When simple cubic Bi [Pm-3m] is calculated with HSE06 hybrid DFT, the cell volume (1 atom) is 33.93 Å³.
We ran r2SCAN meta-GGA on CaCu₂AlSi [Imm2, orthorhombic] and found that its unit cell volume (Z = 2) is 169.2 Å³.
We ran r²SCAN+rVV10 on PbTe₃ [P2₁/m, monoclinic] and found that its unit cell volume (8 atoms) is 285.8 Å³.
When Ba3HfZr2O9 [P4/mmm] is calculated with SevenNet-0 (machine-learned potential), the volume of the unit cell is 228.2 Å³ and the number of atoms in the cell is 15.
When Pd₅RhTe₄ [P1, triclinic] is calculated with r2SCAN meta-GGA, the volume of the conventional unit cell is 426.2 Å³, the number of atoms in the cell is 20 and the volume per atom is 21.31 Å³.
When α-Ti [P6₃/mmc, hexagonal] is calculated with RPBE, the unit cell volume is 35.76 Å³, the number of atoms in the cell is 2 and the volume per atom is 17.88 Å³.
We ran r²SCAN+U on MnSb₄O₆Cl₂ [P2₁2₁2₁, orthorhombic] and found that its volume of the unit cell is 967.2 Å³ and its number of formula units Z is 4.
When TiPtAuCu [I4̄m2, tetragonal] is calculated with DFT (PBEsol), the volume of the conventional unit cell (8 atoms) is 116.0 Å³ and the volume per atom is 14.50 Å³.
We ran DFT (PBEsol) on Nb₅B₆ [Cmmm, orthorhombic] and found that its cell volume is 233.6 Å³ and its number of atoms in the cell is 22.
When Li₄Cu₃Cr₃Sb₂O₁₆ [Cm, monoclinic] is calculated with r²SCAN+U, the unit-cell volume is 562.2 Å³ and the number of atoms in the cell is 56.
We ran HISS on γ-MoC and found that its volume of the conventional unit cell (2 atoms) is 20.01 Å³ and its volume per atom is 10.00 Å³.
We ran r2SCAN meta-GGA on Cd₂Hg₂SeTe₃ [P3m1, trigonal] and found that its unit cell volume is 271.6 Å³, its number of formula units Z is 1 and its volume per atom is 33.94 Å³.
We ran r²SCAN+rVV10 on ZrZn₂Ge₂ [Cmcm, orthorhombic] and found that its unit-cell volume (Z = 4) is 328.0 Å³.
We ran r2SCAN meta-GGA on CoNiSi [P6₃/mmc, hexagonal] and found that its cell volume V is 64.20 Å³, its number of formula units Z is 2 and its volume per atom is 10.70 Å³.
We ran r2SCAN meta-GGA on La₃IrPd₂Sn₃ [P6̄2m, hexagonal] and found that its conventional cell volume is 213.6 Å³ and its number of atoms in the cell is 9.
When YZrP₂ [P4/mmm, tetragonal] is calculated with OFR2, the volume of the conventional unit cell is 80.06 Å³ and the number of formula units Z is 1.
We ran PET-OMat-S (machine-learned potential) on V₃Au₅ [Amm2, orthorhombic] and found that its cell volume is 267.8 Å³, its number of formula units Z is 2 and its volume per atom is 16.73 Å³.
We ran r2SCAN meta-GGA on ZrPd₆Cu [P4/mmm, tetragonal] and found that its volume of the unit cell (Z = 1) is 121.1 Å³.
When Zn₂Si₂BN₅ [P2₁, monoclinic] is calculated with r2SCAN meta-GGA, the unit cell volume is 185.2 Å³, the number of atoms in the cell is 20 and the volume per atom is 9.260 Å³.
When CsAg₂F₃ [Immm, orthorhombic] is calculated with MS1, the cell volume V is 239.1 Å³ and the number of atoms in the cell is 12.
When C15 CaAl₂ [Fd3̄m, cubic] is calculated with vdW-DF-cx, the volume of the unit cell is 506.6 Å³, the number of atoms in the cell is 24 and the volume per atom is 21.11 Å³.
We ran r²SCAN+D3(BJ) on fcc Ar (remark: doubtful: two programs disagree under rVV10) and found that its volume of the unit cell (4 atoms) is 148.5 Å³ and its volume per atom is 37.14 Å³.
We ran r2SCAN meta-GGA on Ta₂₄VW₇ [Fmmm, orthorhombic] and found that its unit cell volume (Z = 4) is 2227 Å³.
When CuSbTe₂ [Pnma, orthorhombic] is calculated with r²SCAN+rVV10, the volume of the conventional unit cell (16 atoms) is 457.4 Å³.